First-principles data

| Compound | Symmetry | Theory | Remark | Result |
|---|---|---|---|---|
| CoSn(BO3)2 | R-3, rhombohedral | hybrid DFT (HSE06) | - | calculated direct gap Eg^dir 4.72 eV; calculated band-gap energy (incl. SOC) 4.47 eV |
| C3H9N9O | P21, monoclinic | hybrid DFT (HSE06) | - | calculated direct gap Eg^dir 4.98 eV; calculated band-gap energy (incl. SOC) 4.94 eV |
| Ag2PbPdCl8 | P2/m, monoclinic | hybrid DFT (HSE06) | - | calculated direct gap Eg^dir 0.73 eV; calculated band-gap energy (incl. SOC) 0.37 eV; calculated minimum vertical band gap in the presence of SOC 0.74 eV |
| Cs2SnSe3 | Pnma, orthorhombic | DFT (r2SCAN) | - | calculated direct gap Eg^dir 0.76 eV |
| beta-K2SO4-type rubidium tetrabromozincate | - | hybrid DFT (HSE06) | - | calculated direct gap Eg^dir 4.96 eV; calculated band-gap energy (incl. SOC) 4.87 eV |
| MnScThO5 | I4mm, tetragonal | r2SCAN+U | - | calculated direct gap Eg^dir 0.63 eV |
| C13H20O7 | P21, monoclinic | hybrid DFT (HSE06) | - | calculated direct gap Eg^dir 6.24 eV; calculated band-gap energy (incl. SOC) 6.21 eV |
| ZnAlPS | R3m, rhombohedral | hybrid DFT (HSE06) | - | calculated direct gap Eg^dir 3.13 eV |
| Cu2HfS3 | C2/m, monoclinic | DFT (r2SCAN) | - | calculated direct gap Eg^dir 0.82 eV; calculated band-gap energy (incl. SOC) 0.80 eV |
| GaPuO4(OH)2 | P-1, triclinic | hybrid DFT (HSE06) | - | calculated direct gap Eg^dir 2.88 eV |
| Y2WO6 | P212121 | hybrid DFT (HSE06) | - | calculated direct gap Eg^dir 4.86 eV; calculated band-gap energy (incl. SOC) 4.76 eV |
| FeMo2Se4 | P-1, triclinic | DFT (r2SCAN) | - | calculated direct gap Eg^dir 0.38 eV |
| Ra2PrBiO6 | R-3, rhombohedral | hybrid DFT (HSE06) | 4f levels left out | calculated direct gap Eg^dir 3.67 eV; calculated band-gap energy (incl. SOC) 3.63 eV; calculated minimum vertical band gap in the presence of SOC 3.69 eV |
| SrCaMnS3 | Cmcm, orthorhombic | hybrid DFT (HSE06) | - | calculated direct gap Eg^dir 2.94 eV |
| CsYCr2O8 | P-3m1, trigonal | hybrid DFT (HSE06) | - | calculated direct gap Eg^dir 4.00 eV; calculated band-gap energy (incl. SOC) 3.99 eV |
| LiEu4B3N6 | Im-3m | hybrid DFT (HSE06) | - | calculated direct gap Eg^dir 1.12 eV |